CTe$_{2}$ in P4$_{2}$/mnm
functional: HSE06+D3
unit cell volume (6 atoms): 242.1 Å³

Pb$_{3}$IF$_{5}$ in P4/nmm
functional: r²SCAN+rVV10
volume of the conventional unit cell: 362.7 Å³
number of atoms in the cell: 18
volume per atom: 20.15 Å³

Al$_{2}$AsPSe$_{6}$Te$_{2}$ in P1
functional: PBEsol
unit-cell volume: 324.8 Å³
number of formula units Z: 1
volume per atom: 27.07 Å³

TaCu in Pm-3m
functional: LDA
conventional cell volume: 28.49 Å³
number of atoms in the cell: 2

Ta$_{2}$NbP$_{3}$ in P-62m
functional: r2SCAN
unit cell volume: 95.16 Å³
number of formula units Z: 1

In4SnTe4 in Pa-3
functional: r²SCAN+D3(BJ)-ATM
unit cell volume: 2467 Å³
number of atoms in the cell: 72

HfZrGe2Sb2 in P4mm
functional: r2SCAN
volume of the unit cell: 125.6 Å³
number of atoms in the cell: 6
volume per atom: 20.94 Å³

LiGaGeSe$_{4}$ in I-4
functional: GAM
unit cell volume: 378.6 Å³
number of atoms in the cell: 14

Y$_{6}$NiPd in Pmc2$_{1}$
functional: r2SCAN
volume of the conventional unit cell: 439.7 Å³
number of formula units Z: 2
volume per atom: 27.48 Å³

rocksalt TiC
functional: RPBE
volume of the unit cell: 83.05 Å³
number of atoms in the cell: 8
volume per atom: 10.38 Å³

Li$_{3}$SbO$_{4}$ in P-43n
functional: PBEsol
cell volume V: 175.6 Å³
number of formula units Z: 2

Mg$_{3}$ZnO$_{4}$ in Cm
functional: r2SCAN
cell volume: 188.8 Å³
number of formula units Z: 2